Computed values

| Formula | Symmetry | System | Method | Remark | Result | lab value |
|---|---|---|---|---|---|---|
| triclinic SrC2O4·H2O | P-1 | - | r2SCAN | - | formation energy -1.69 eV per atom | - |
| trigonal Al3 Fe4 V2 | P-3m1 | - | r2SCAN | metallic, and in good metals electrons carry most of the heat | bulk modulus divided by modulus of rigidity 1.54; speed of sound (longitudinal) 6.66 km s⁻¹; shear sound velocity 3.93 km s⁻¹; Debye sound velocity vD 4.36 km s⁻¹; Debye temperature (ΘD) 561 K; minimum lattice thermal conductivity κ_min 1.5 W/(m K) | - |
| Mn6FeCo5 | Immm | - | vdW-DF-C09 | doubtful: it includes the strain energy of another functional's geometry | formation energy 0.05 eV per atom | - |
| fluorite cadmium(II) fluoride | Fm-3m | - | vdW-DF2 | - | frequency of the q = 0 transverse optical mode 197 cm⁻¹ | zone-centre TO phonon 202 cm⁻¹ (fluorite, single crystal, 295 K) |
| monoclinic Bi1 Se1 Te2 Y4 | P2/m | - | r2SCAN+rVV10 | metallic, and in good metals electrons carry most of the heat | bulk modulus divided by modulus of rigidity 1.89; speed of sound (longitudinal) 4.20 km s⁻¹; shear sound velocity 2.34 km s⁻¹; Debye sound velocity vD 2.61 km s⁻¹; Debye temperature (ΘD) 255 K; minimum lattice thermal conductivity κ_min 0.53 W/(m K) | - |
| Fr2NbIBr5 | I4mm | - | r2SCAN+rVV10 | - | calculated E_gap 0.18 eV | - |
| Sc3Ni2Ga | P4/mmm | - | r2SCAN | - | lightness (L*) 71; a* (CIELAB colour) 2; CIELAB b* (+ yellow, − blue) 1; C* value in CIELAB color space 2 | - |
| orthorhombic Cu1 La5 O7 S5 Ti2 | Pnma | - | r2SCAN | - | conduction-band effective mass 3.40 m_e | - |
| Ca2Pd6Bi | C2/m | - | r2SCAN | - | unscreened free-carrier plasma energy ħω_p 3.95 eV; minimum principal-axis bare plasma energy ħω_p,min 3.45 eV; −ε1/ε2 at 633 nm 0.41; solar-weighted absorptance of an optically thick sample 39 %; VLT (10 nm film) 32 %; width of the photon-energy range with hyperbolic dispersion 0.00 eV | - |
| monoclinic C8H16 | P2_1/c | - | HSE06 | - | calculated E_gap 7.84 eV | - |
| orthorhombic Co3 Si7 Y3 | Amm2 | - | r2SCAN | - | bulk resistivity at room temperature 76.0 uOhm cm | - |
| CaMn2Al9 | P6/mmm | - | r2SCAN | - | intraband plasma frequency 2.89 eV; rms Fermi velocity ⟨v_F²⟩^(1/2) 5.35 ×10⁵ m/s; electrical resistivity times electron MFP 35.2 ×10⁻¹⁶ Ω m²; smallest principal plasma frequency 1.19 eV; largest principal value of ωp 4.72 eV; product of bulk resistivity and mean free path (ρ0λ) along the optimal axis 14.2 ×10⁻¹⁶ Ω m² | - |
| trigonal Ga1 Si3 | P-3m1 | - | r2SCAN | - | density 3.13 g/cm³; decomposition energy (negative if stable) 53 meV/atom; cohesive energy 4.16 eV per atom; electronic DOS g(EF) 0.10 per eV per atom | - |
| β-Mg2P2O7 | C2/m | Cu on Mg's site | r2SCAN with HSE06 band edges | - | no. of unpaired electrons for defect charge 0 1; no. of unpaired electrons for defect charge -1 0.00 | - |
| hexagonal C2 Sb1 Sn1 Ti4 | P-6m2 | - | r2SCAN | - | interband part of Im ε(ω) at a photon energy of 3 eV 12; interband part of Im ε(ω) at a photon energy of 5 eV 14 | - |
| rhombohedral Ag3 Se8 Ti1 Y3 | R-3m | - | r2SCAN+rVV10 | - | minimum Ti–Se interatomic distance 2.62 Å; minimum Y–Se interatomic distance 2.84 Å; minimum Ag–Se interatomic distance 2.85 Å | - |
| monolayer ZrSe2 stacked on monolayer GaTe | - | - | r2SCAN+rVV10 with HSE06 band edges | - | conduction band offset of the top layer with respect to the bottom layer -1.32 eV | - |
| Nb2MnAl3 | P63/mmc | - | r2SCAN | - | total magnetic moment per atom 0.00 μB per atom | - |
| orthorhombic NiSi2 (nickel disilicide) | Pnnm | - | PBEsol | - | D(E) averaged from about 0.2 eV below to about 0.2 eV above EF 0.289 states/eV per atom | - |
| trigonal Ca1 Si2 Sr1 Zn2 | P-3m1 | - | r2SCAN | - | N_4d(EF) of Sr in states/(eV·Sr atom) 0.34; N_3d(EF) of Ca in states/(eV·Ca atom) 0.19; N_3d(EF) of Zn in states/(eV·Zn atom) 0.003; N_3p(EF) of Si in states/(eV·Si atom) 0.096 | - |
| KPt2S3 | R-3m | K vacancy, in the growth that favours it most | r2SCAN with HSE06 band edges | further charges may be stable | formation energy with the Fermi level at midgap 0.36 eV | - |
| hexagonal ordered Hf0.5Ti0.5B2 | P6/mmm | - | r2SCAN | - | calculated E_gap 0.00 eV | - |
| triclinic Cu1 O8 W2 Y1 | P-1 | mobile holes (h⁺) | HSE06 + SOC | - | thermoelectric power (TEP) at 900 K with doping of 1e+18 per cubic centimetre 773 μV/K; thermoelectric power (TEP) at 900 K with doping of 1e+19 per cubic centimetre 574 μV/K; thermoelectric power (TEP) at 900 K with doping of 1e+20 per cubic centimetre 376 μV/K; thermoelectric power (TEP) at 900 K with doping of 1e+21 per cubic centimetre 179 μV/K | - |
| monoclinic Br6 Cd2 Pb1 | C2/m | - | r2SCAN+rVV10 | - | in-plane electron effective mass 0.50 m_e; density-of-states mass of conduction electrons 0.55 m_e; CB effective density of states at 300 K 1e+19 per cm³; CB1–CB2 separation 0.55 eV; effective hole mass 1.5 m_e; in-plane hole effective mass 1.8 m_e | - |
| (001) tetragonal Ca2 Ge3 Mg1 Rh4 surface | P-4m2 | Ca-terminated, with Rh beneath | r2SCAN | - | work function 2.75 eV | - |
| Zr4C2BiP | P-6m2 | - | r2SCAN | - | 4d orbital population per Zr atom (occupied states) 2.9; 2p orbital population per C atom (occupied states) 3.3; C 2p-band center vs. EF (occupied states) -3.20 eV; 6s orbital population per Bi atom (occupied states) 1.7; Bi 6s-band center vs. EF (occupied states) -11.71 eV; 6p orbital population per Bi atom (occupied states) 3.4 | - |
| monoclinic perovskite bismuth manganite | C2/c | - | r2SCAN+U | - | total magnetic moment per atom 0.80 μB per atom | saturation moment per atom 0.72 μB (monoclinic perovskite) |
| 1T-tin(IV) selenide | P-3m1 | +1.5% (10-10) biaxial strain | r2SCAN+rVV10 | - | harmonic mean of the directional hole effective masses 1.227 m_e; energy difference ΔE with respect to the unstrained lattice 2.381 meV/atom; average in-plane stress (tensile positive) 1.013 GPa | - |
| P63mc BeO(10-10) on Pnnm InS(010) | - | - | r2SCAN+rVV10 with HSE06 band edges | - | valence band offset of the film with respect to the substrate -3.09 eV; conduction band offset of the film with respect to the substrate 4.62 eV | - |
| monoclinic Au2 Co1 Ir1 La8 | P2/m | - | r2SCAN | - | 5d orbital population per Ir atom (occupied states) 7.9; Ir 5d-band center vs. EF (occupied states) -2.96 eV; 5d orbital population per Au atom (occupied states) 9.5; Au 5d-band center vs. EF (occupied states) -5.13 eV | - |
| rhombohedral C6H12PON3 | R3m | - | r2SCAN+rVV10 | - | mean atoms-in-molecules (AIM) basin volume for C 8.1 Å3; mean atoms-in-molecules (AIM) basin volume for H 5.8 Å3; mean atoms-in-molecules (AIM) basin volume for P 5.5 Å3; mean atoms-in-molecules (AIM) basin volume for O 20.7 Å3; mean atoms-in-molecules (AIM) basin volume for N 10.6 Å3 | - |
| monoclinic Co2 Sc4 Sn5 | P2/m | - | r2SCAN | - | maximum ρλ over the transport axes 39.9 ×10⁻¹⁶ Ω m² | - |